Calculated properties

1. Pd9Cu2Bi (P4/mmm): r2SCAN energy above hull 33 meV/atom, cohesive energy 4.02 eV/atom, states at Fermi level 0.85 per eV per atom, unenhanced Sommerfeld coefficient 24.0 mJ/(mol K²), density 11.8 g/cm³, formation energy with spin-orbit coupling -0.089 eV/atom
2. orthorhombic InLa₄SbN (Cmcm): r2SCAN+rVV10 energy above hull 106 meV/atom, cohesive energy 4.97 eV/atom, states at Fermi level 0.68 per eV per atom, unenhanced Sommerfeld coefficient 11.13 mJ/(mol K²), density 6.43 g/cm³, formation energy with spin-orbit coupling -1.091 eV/atom
3. monoclinic In₃Sr₂Ge (Cm): r2SCAN energy above hull 76 meV/atom, cohesive energy 2.98 eV/atom, states at Fermi level 0.37 per eV per atom, unenhanced Sommerfeld coefficient 5.16 mJ/(mol K²), density 5.74 g/cm³
4. LaAg3Ti4O12 (Im-3): r2SCAN energy above hull 22 meV/atom, cohesive energy 5.79 eV/atom, states at Fermi level 0.26 per eV per atom, unenhanced Sommerfeld coefficient 12.2 mJ/(mol K²), density 6.28 g/cm³
5. orthorhombic Bi₂LaF₁₁ (Ibam): r2SCAN energy above hull 51 meV/atom, cohesive energy 4.11 eV/atom, states at Fermi level 0.08 per eV per atom, unenhanced Sommerfeld coefficient 2.7 mJ/(mol K²), density 5.27 g/cm³, formation energy with spin-orbit coupling -2.732 eV/atom
6. tetragonal Ga₂Cu₂PdNiZr₂ (P4̄m2): r2SCAN energy above hull 70 meV/atom, cohesive energy 4.70 eV/atom, states at Fermi level 0.34 per eV per atom, unenhanced Sommerfeld coefficient 6.40 mJ/(mol K²), density 8.50 g/cm³
7. ThZr2Sn (Cmcm): r2SCAN energy above hull 0.0 meV/atom, cohesive energy 5.57 eV/atom, states at Fermi level 0.72 per eV per atom, unenhanced Sommerfeld coefficient 6.80 mJ/(mol K²), density 8.25 g/cm³, formation energy with spin-orbit coupling -0.434 eV/atom
8. Fe2MnAl (P4/mmm): r2SCAN energy above hull 37 meV/atom, cohesive energy 4.19 eV/atom, states at Fermi level 0.59 per eV per atom, unenhanced Sommerfeld coefficient 5.56 mJ/(mol K²), density 6.37 g/cm³
9. rhombohedral Pd₇P₃ (R3̄): r2SCAN energy above hull 5 meV/atom, cohesive energy 4.39 eV/atom, states at Fermi level 0.35 per eV per atom, unenhanced Sommerfeld coefficient 8.2 mJ/(mol K²), density 9.42 g/cm³; vs experiment: Pd7P3 (rhombohedral, R3): density 9.53 g/cm³ (X-ray density, X-ray diffraction)
10. MgRuB4 (Pbam): r2SCAN energy above hull 38 meV/atom, cohesive energy 5.71 eV/atom, states at Fermi level 0.29 per eV per atom, unenhanced Sommerfeld coefficient 4.02 mJ/(mol K²), density 4.99 g/cm³
11. cubic Ru₇Hf₄Si₆ (Im3̄m): r2SCAN energy above hull 65 meV/atom, cohesive energy 6.55 eV/atom, states at Fermi level 0.38 per eV per atom, unenhanced Sommerfeld coefficient 15.3 mJ/(mol K²), density 10.35 g/cm³, formation energy with spin-orbit coupling -0.815 eV/atom
12. tetragonal Pt₆CrV (P4/mmm): r2SCAN energy above hull 0.0 meV/atom, cohesive energy 5.73 eV/atom, states at Fermi level 1.02 per eV per atom, unenhanced Sommerfeld coefficient 19.20 mJ/(mol K²), density 17.88 g/cm³, formation energy with spin-orbit coupling -0.432 eV/atom
13. ZrIrGa (P-62m): r2SCAN energy above hull 0.0 meV/atom, cohesive energy 6.15 eV/atom, states at Fermi level 0.49 per eV per atom, unenhanced Sommerfeld coefficient 3.42 mJ/(mol K²), density 11.39 g/cm³, formation energy with spin-orbit coupling -0.928 eV/atom
14. tetragonal GaPdRhTi (I4̄m2): r2SCAN energy above hull 6 meV/atom, cohesive energy 5.08 eV/atom, states at Fermi level 0.22 per eV per atom, unenhanced Sommerfeld coefficient 2.12 mJ/(mol K²), density 9.44 g/cm³
15. monoclinic Ga₂Pd₃Mg₂ (C2/m): r2SCAN energy above hull 71 meV/atom, cohesive energy 3.65 eV/atom, states at Fermi level 0.28 per eV per atom, unenhanced Sommerfeld coefficient 4.62 mJ/(mol K²), density 7.66 g/cm³
16. monoclinic AlInPd₆Ba₂ (C2/m): r2SCAN energy above hull 90 meV/atom, cohesive energy 4.10 eV/atom, states at Fermi level 0.28 per eV per atom, unenhanced Sommerfeld coefficient 6.7 mJ/(mol K²), density 7.66 g/cm³
17. orthorhombic In₃Ni₂Ba (Cmcm): r2SCAN energy above hull 72 meV/atom, cohesive energy 3.42 eV/atom, states at Fermi level 0.61 per eV per atom, unenhanced Sommerfeld coefficient 8.70 mJ/(mol K²), density 7.54 g/cm³
18. CsTl2CuBr5 (I4/mcm): r2SCAN+rVV10 energy above hull 21 meV/atom, cohesive energy 2.92 eV/atom, states at Fermi level 0.46 per eV per atom, unenhanced Sommerfeld coefficient 9.81 mJ/(mol K²), density 5.86 g/cm³, formation energy with spin-orbit coupling -0.986 eV/atom
19. trigonal Al₇La₂ (P3̄m1): r2SCAN energy above hull 33 meV/atom, cohesive energy 4.06 eV/atom, states at Fermi level 0.34 per eV per atom, unenhanced Sommerfeld coefficient 7.29 mJ/(mol K²), density 4.06 g/cm³
20. Ba3Ni4Ga4 (I-43m): r2SCAN energy above hull 78 meV/atom, cohesive energy 3.59 eV/atom, states at Fermi level 0.73 per eV per atom, unenhanced Sommerfeld coefficient 18.9 mJ/(mol K²), density 6.67 g/cm³
21. orthorhombic La₄PTe₃ (Cmmm): r2SCAN+rVV10 energy above hull 6 meV/atom, cohesive energy 5.37 eV/atom, states at Fermi level 0.48 per eV per atom, unenhanced Sommerfeld coefficient 9.04 mJ/(mol K²), density 6.24 g/cm³, formation energy with spin-orbit coupling -1.871 eV/atom
22. tetragonal Au₂EuGeSi (I4mm): r2SCAN energy above hull 0.0 meV/atom, cohesive energy 4.08 eV/atom, states at Fermi level 0.47 per eV per atom, unenhanced Sommerfeld coefficient 5.50 mJ/(mol K²), density 10.75 g/cm³, formation energy with spin-orbit coupling -0.580 eV/atom
23. FeSn4 (I4/mmm): r2SCAN energy above hull 153 meV/atom, cohesive energy 3.39 eV/atom, states at Fermi level 0.37 per eV per atom, unenhanced Sommerfeld coefficient 4.30 mJ/(mol K²), density 7.34 g/cm³, formation energy with spin-orbit coupling 0.155 eV/atom
24. hexagonal GaMo₄SiC₂ (P6̄m2): r2SCAN energy above hull 120 meV/atom, cohesive energy 5.78 eV/atom, states at Fermi level 0.51 per eV per atom, unenhanced Sommerfeld coefficient 9.68 mJ/(mol K²), density 8.04 g/cm³